Calculated properties

| Crystal | Space group | Theory | Volume per atom [Å³/atom] |
|---|---|---|---|
| Ti2MoC3 | P63/mmc | r²SCAN | 10.1 |